Simulation summary

Ba7Ga2Sb6 [No. 146]
functional: r2SCAN
volume of the unit cell (hexagonal axes): 1698 Å³
number of formula units Z: 3

SnSTe [No. 216]
functional: MACE-MPA-0 (machine-learned potential)
volume of the unit cell: 1411 Å³
number of formula units Z: 16

SrCd2Sb2 [No. 164]
functional: r2SCAN
cell volume (Z = 1): 154.5 Å³
volume per atom: 30.90 Å³

Y8PtP3Te4 [No. 166]
functional: r2SCAN+rVV10
conventional cell volume (hexagonal axes): 1251 Å³
number of atoms in the cell: 48